formula, space group, functional, result
tetragonal TaNi15Sb4, "P4/mmm, No. 123", r2SCAN meta-GGA, unit-cell volume 249.8 Å³; number of atoms in the cell 20
AgInSn, I4mm, DFT (PBEsol), unit-cell volume (6 atoms) 133.6 Å³; volume per atom 22.27 Å³
defect chalcopyrite CdAl2S4, "I-4, No. 82", r²SCAN+D4, unit-cell volume (Z = 2) 313.2 Å³
scheelite SrWO4, I41/a, PET-OMAD-S (machine-learned potential), unit-cell volume (24 atoms) 346.1 Å³